Calculations on negative charge carriers (e⁻) in monoclinic TiPO4F in C2/c with r²SCAN + spin-orbit coupling yield a 300 K Seebeck coefficient when doped to 1e+18 carriers per cubic centimeter of -685 μV K⁻¹, a 300 K Seebeck coefficient when doped to 1e+19 carriers per cubic centimeter of -488 μV K⁻¹, a 300 K Seebeck coefficient when doped to 1e+20 carriers per cubic centimeter of -293 μV K⁻¹ and a 300 K Seebeck coefficient when doped to 1e+21 carriers per cubic centimeter of -122 μV K⁻¹.

Calculations on trigonal Au2CaSrGe2 in P-3m1 with r²SCAN yield an absorption cross section per unit volume of a small sphere in water from 400 to 700 nm of 29 μm²/μm³ and an absorption cross section per unit volume of a small sphere in water from 700 to 1350 nm of 7.4 μm²/μm³.

With r²SCAN, we obtain for a hexagonal Sn2GaY6(10-10) slab in P-62m (d_slab = 14.2 Å) a mean distance to the closest neighbouring atom of 3.059 Å, a height difference between the highest and lowest nuclei in the film of 12.43 Å and a shortest interatomic contact of 2.976 Å.

With r²SCAN, we obtain for a hexagonal Ga2Sr(0001) slab in P6/mmm (Sr-terminated, with 2 Ga beneath) an electron work function of 3.13 eV.

Calculations on Ca3GeS4 in Pmm2 with r²SCAN yield a largest longitudinal piezoelectric stress constant of 1.28 C m⁻², a longitudinal piezoelectric d constant maximised over direction of 11.9 pC/N, a highest piezoelectric d constant for shear deformation of 31.2 pC/N, an absolute hydrostatic piezoelectric constant dh of 2.7 pC/N, a maximum longitudinal piezoelectric voltage coefficient of 38.9 mV m/N and a maximum thickness-mode electromechanical coupling coefficient k_t² of 2.8 %.

With r²SCAN, we obtain for tetragonal SnGaPd2Sr in P4/nmm a D(EF) with spin-orbit interaction of 0.54 per eV per atom.

Calculations on an orthorhombic ZnNi2Sc2(010) slab in Immm (d_slab = 7.7 Å) with GGA-PBEsol yield a surface formation energy of 1.93 J/m^2.

Calculations on Ti4C2GeAl in P-6m2 with SevenNet-l3i5 (machine-learned potential) yield a formation energy per atom of -0.83 eV atom⁻¹.

Calculations on monoclinic C10H16Cl2Si2 in P2_1/c with r²SCAN+rVV10 yield an avg. Bader charge (Si) of 2.94 e, an avg. Bader charge (C) of -0.49 e, an avg. Bader charge (H) of 0.04 e and an avg. Bader charge (Cl) of -0.80 e.

With r²SCAN, we obtain for monoclinic BiIr2Zr2Sb in Pm a modulus of elasticity in shear of 69.6 GPa, a Young's modulus (Y) of 181 GPa, a Poisson's ratio (μ) of 0.30, a ρ of 11.4 g/cm^3, a bulk modulus (K) of 154 GPa and a Ranganathan–Ostoja-Starzewski anisotropy index of 0.00.

Calculations on RbAgHfS3 in P21/m with r²SCAN shifted to the HSE06 gap yield a long-wavelength refractive index of 2.39, an ε_inf of 5.73, a real part of the complex refractive index at 589 nm of 2.59, a static electronic birefringence of 0.217, a birefringence at a wavelength of 589 nm of 0.313 and a direct optical absorption onset E_onset at 1 μm⁻¹ of 2.55 eV.

With r²SCAN+rVV10, we obtain for the Ag(111)–rutile-structured SnO2(101) interface (remark: this method failed a lab check: a work of adhesion's change between two substrates) a W_sep of 1.27 J/m^2, a Wad (capped at 2γ_metal) of 1.27 J/m^2 and an equilibrium wetting angle θeq of 89 °.

With r²SCAN+rVV10, we obtain for orthorhombic PtNi2Rb2Se4 in Fmmm an EFG tensor eigenvalue Vzz for Rb of 2.55 ×10²¹ V/m², an electric field gradient asymmetry η at the rubidium nucleus of 0.71, a magnitude of the Rb quadrupole coupling constant of 8.24 MHz, a position of the highest-frequency peak in the rubidium NQR spectrum of 4.45 MHz, an EFG tensor eigenvalue Vzz for Ni of -13.0 ×10²¹ V/m² and an electric field gradient asymmetry η at the nickel nucleus of 0.33.

Calculations on monoclinic RhGeTe4 in C2/m with r²SCAN+rVV10 yield a C11 of 63.0 GPa, a C12 of 46.5 GPa, a C13 of 42.3 GPa, a C22 of 113 GPa, a C23 of 33.4 GPa and a C33 of 118 GPa.

Calculations on monoclinic Bi2NbZr8 in C2/m with r²SCAN yield an EFG tensor eigenvalue Vzz for Nb of 14.0 ×10²¹ V/m², an electric field gradient asymmetry η at the niobium nucleus of 0.21, a magnitude of the Nb quadrupole coupling constant of 108 MHz, a position of the highest-frequency peak in the niobium NQR spectrum of 18.0 MHz, an EFG tensor eigenvalue Vzz for Bi of 9.99 ×10²¹ V/m² and an electric field gradient asymmetry η at the bismuth nucleus of 0.50.

Calculations on orthorhombic Ga3V12Sb in Pmmm with r²SCAN yield an EFG tensor eigenvalue Vzz for Sb of 2.74 ×10²¹ V/m², an electric field gradient asymmetry η at the antimony nucleus of 0.23, a magnitude of the Sb quadrupole coupling constant of 36.0 MHz and a position of the highest-frequency peak in the antimony NQR spectrum of 10.7 MHz.

With GGA-PBEsol, we obtain for CaTiPb2O6 in F-43m a formation energy per atom of -2.00 eV atom⁻¹.

With GGA-PBEsol, we obtain for a (100) surface slab of Rh3Ru (thickness of about 8 Å, with substitution of the outermost Ru by Fe) a magnetic moment per atom of 0.46 μ_B/atom.

Calculations on orthorhombic Zn2Cu2LaCa2Si4 in Immm with r²SCAN yield an interband imaginary permittivity ε″ at 0.5 eV of 37, an interband imaginary permittivity ε″ at 0.75 eV of 35, an interband imaginary permittivity ε″ at 1 eV of 24, an interband imaginary permittivity ε″ at 1.25 eV of 18, an interband imaginary permittivity ε″ at 1.5 eV of 12 and an interband imaginary permittivity ε″ at 2 eV of 12.

Calculations on orthorhombic SrTl2CsCl5 in Immm with r²SCAN shifted to the HSE06 gap + spin-orbit coupling yield a na(589 nm) of 1.79, an index of refraction for b-polarized light (589 nm) of 1.81 and an index of refraction for c-polarized light (589 nm) of 1.87.

With r²SCAN+U, we obtain for triclinic VSO4F in P-1 a C44 of 61.4 GPa, a C55 of 47.8 GPa, a C66 of 18.5 GPa, a C14 of 12.5 GPa, a C15 of 2.1 GPa and a C16 of 6.3 GPa.

Calculations on tetragonal CdAg2O4 in I4_1/a with r²SCAN yield a frequency of the strongest IR mode of 602 cm^-1, an intensity of the strongest IR band of 1049 km/mol, a sum of IR intensities of 2959 km/mol and a highest polar LO phonon frequency of 648 cm^-1.

Calculations on tetragonal ZnZrSc in I4mm with r²SCAN yield a λ_dip (reflectance) of 510 nm and a reflectivity at the dip of 52 %.

Calculations on tetragonal Zn2Sc2Y in P4/mbm with r²SCAN yield a mean atoms-in-molecules (AIM) basin volume for Y of 21.5 Å^3, a mean atoms-in-molecules (AIM) basin volume for Sc of 14.2 Å^3 and a mean atoms-in-molecules (AIM) basin volume for Zn of 29.4 Å^3.